Calculated properties

Crystal & Symmetry & Theory & Result \\
\hline
AlLa$_{2}$Ru$_{2}$ & Immm & r2SCAN & nearest neighbours (Ru–Al) 2.53 Å; nearest neighbours (La–Ru) 3.06 Å \\
cavoite (CaO$_{7}$V$_{3}$) & - & r2SCAN+U & nearest neighbours (V–O) 1.62 Å; nearest neighbours (Ca–O) 2.31 Å \\
CeO$_{4}$Pa & I4$_{1}$/amd & r2SCAN & nearest neighbours (Pa–O) 2.32 Å; nearest neighbours (Ce–O) 2.43 Å \\
Br$_{2}$Pu & P$\bar{3}$m1 & r2SCAN+rVV10 & nearest neighbours (Pu–Br) 2.95 Å \\
LaMgNbO$_{6}$Sr & I$\bar{4}$ & r2SCAN & nearest neighbours (Nb–O) 1.98 Å; nearest neighbours (Mg–O) 2.05 Å; nearest neighbours (La–O) 2.47 Å; nearest neighbours (Sr–O) 2.59 Å \\
BaIn$_{2}$Pd$_{4}$ & I4/mcm & r2SCAN & nearest neighbours (Pd–In) 2.78 Å; nearest neighbours (Ba–Pd) 3.27 Å \\
BiRh$_{8}$Y$_{3}$ & R3m & r2SCAN & nearest neighbours (Rh–Rh) 2.64 Å; nearest neighbours (Rh–Bi) 3.05 Å; nearest neighbours (Y–Rh) 3.05 Å \\
Nb$_{2}$ScSi$_{2}$ & P4/mbm & r2SCAN & nearest neighbours (Si–Si) 2.43 Å; nearest neighbours (Nb–Si) 2.65 Å; nearest neighbours (Sc–Si) 2.73 Å \\
Ba$_{2}$CuO$_{5}$Tl & P4/mmm & r2SCAN & nearest neighbours (Cu–O) 1.89 Å; nearest neighbours (Tl–O) 2.05 Å; nearest neighbours (Ba–O) 2.73 Å \\
Mo$_{4}$NbW$_{3}$ & Pmmm & r2SCAN & nearest neighbours (W–Mo) 2.72 Å; nearest neighbours (Nb–Mo) 2.75 Å \\
Ge$_{2}$PV$_{6}$ & P$\bar{6}$2m & r2SCAN & nearest neighbours (V–P) 2.33 Å; nearest neighbours (V–Ge) 2.54 Å \\
Cs$_{2}$F$_{6}$MgZn & R$\bar{3}$m & r2SCAN & nearest neighbours (Mg–F) 2.03 Å; nearest neighbours (Zn–F) 2.03 Å; nearest neighbours (Cs–F) 2.96 Å \\